Calculated properties

AM05 predicts that 3R-CaGe2 (#166) has a unit cell volume (hexagonal axes, Z = 3) of 213.5 Å³. PBEsol predicts that Mg2CdZnS4 (#12) has a unit cell volume (16 atoms) of 282.0 Å³. PBE+D3(BJ) gives Ga2TeSe (#160) a unit cell volume (hexagonal axes, 12 atoms) of 325.5 Å³ and a volume per atom of 27.12 Å³. r2SCANh gives BaAl2O4 (#5) a unit cell volume (Z = 4) of 414.4 Å³. revPBE+D3(BJ)+U predicts that MgZnO2 (R-3m) has a unit cell volume (hexagonal axes) of 108.5 Å³ and a number of formula units Z of 3. BLYP+D3(BJ) predicts that MgHg4S5 (#119) has a unit cell volume of 498.1 Å³, a number of formula units Z of 2 and a volume per atom of 24.91 Å³. MACE-MPA-0 (machine-learned potential) predicts that Pb5S2Se3 (#12) has a unit cell volume of 580.8 Å³ and a number of atoms in the cell of 20. MACE-MPA-0 (machine-learned potential) gives InAlO3 (#155) a unit cell volume (hexagonal axes) of 325.4 Å³ and a number of atoms in the cell of 30. PET-MAD-S 1.6 (machine-learned potential) predicts that Mo4GaGeC2 (#187) has a unit cell volume (Z = 1) of 106.6 Å³ and a volume per atom of 13.32 Å³. r²SCAN gives DyAl2Si2 (P-3m1) a unit cell volume (5 atoms) of 99.40 Å³. HSE06 predicts that ScVO3 (#148) has a unit cell volume (hexagonal axes) of 326.1 Å³ and a number of formula units Z of 6. MACE-MPA-0 (machine-learned potential) predicts that SrSn5 (P6/mmm) has a unit cell volume (6 atoms) of 173.9 Å³. PBEsol gives ScTaO4 (#4) a unit cell volume (12 atoms) of 129.1 Å³. r²SCAN gives K2Ge2Se5 (#14) a unit cell volume of 2346 Å³ and a number of formula units Z of 8. HSE06 gives ThOF2 (#59) a unit cell volume (8 atoms) of 100.8 Å³ and a volume per atom of 12.60 Å³. r2SCAN+U+rVV10 gives CrSn2O6 (#14) a unit cell volume of 199.8 Å³ and a number of formula units Z of 2. r²SCAN predicts that Fe2Ir9Zn (#123) has a unit cell volume (Z = 1) of 166.6 Å³. HSE06 predicts that PdGaAl (#216) has a unit cell volume of 206.5 Å³ and a number of formula units Z of 4. r²SCAN gives CaF2-type PtGa2 a unit cell volume (Z = 4) of 209.1 Å³. r²SCAN gives Eu3HgSTe3 (#160) a unit cell volume (hexagonal axes, 24 atoms) of 753.2 Å³. r2SCAN+U gives Na2CuTiO4 (#15) a unit cell volume (Z = 4) of 339.5 Å³. HSE06 predicts that TaAlCo4 (F-43m) has a unit cell volume of 280.7 Å³ and a number of atoms in the cell of 24. PBEsol gives Ru2PtNiAl4 (#123) a unit cell volume of 104.6 Å³ and a number of atoms in the cell of 8. MACE-MPA-0 (machine-learned potential) predicts that Ru5Co3Ni2 (#65) has a unit cell volume of 248.5 Å³, a number of atoms in the cell of 20 and a volume per atom of 12.43 Å³.